Calculated properties

HfRhCu2 (I4/mmm) was studied in DFT (r2SCAN), where its absorptive part ε_2 of the interband dielectric function averaged from 800 to 2500 nm equals 8.5.